First-principles data

Task: estimate the r2SCAN result for CaC2-type yttrium dicarbide.
Answer: ħω_p,a 6.4 eV and plasma energy along the c axis 8.0 eV